## Ba2CoWO6 (space group Fm-3m)
DFT-r2SCAN results
unit-cell volume (40 atoms): 529.3 Å³

## LaTe2S (space group I41/amd)
r²SCAN+rVV10 results
unit cell volume: 919.7 Å³
number of atoms in the cell: 32

## orthorhombic In2GaSb3 (space group C2221, orthorhombic)
MACE-MPA-0 (machine-learned potential) results
volume of the unit cell: 812.0 Å³
number of atoms in the cell: 24

## monoclinic Cd2HfSnO6 (space group P21/c, monoclinic)
DFT-r2SCAN results
cell volume (20 atoms): 245.8 Å³

## CoNiTe2 (space group P-3m1)
DFT-PBEsol results
conventional cell volume: 68.91 Å³
number of atoms in the cell: 4
volume per atom: 17.23 Å³

## hexagonal CaGa2P2 (space group P63/mmc, hexagonal)
DFT-r2SCAN results
conventional cell volume (10 atoms): 209.3 Å³

## rhombohedral Mn2NiAuBi2 (space group R3m, rhombohedral)
DFT-PBE results
volume of the conventional unit cell (hexagonal axes, 18 atoms): 385.7 Å³

## monoclinic MgZn4Se4Te (space group Cm, monoclinic)
r²SCANh+SOC results
unit cell volume (20 atoms): 490.3 Å³

## hexagonal La2GaAl2Sb (space group P-6m2, hexagonal)
DFT-PBEsol results
unit cell volume: 147.4 Å³
number of formula units Z: 1

## 2H graphite (C)
DFT (LDA) results
conventional cell volume: 33.90 Å³
number of atoms in the cell: 4

## tetragonal PtGaAl4 (space group I41/amd, tetragonal)
DFT-r2SCAN results
unit cell volume: 421.9 Å³
number of formula units Z: 4

## rock-salt NaCl (space group Fm-3m, cubic)
PBE+D3(BJ) results
cell volume V: 174.3 Å³
number of atoms in the cell: 8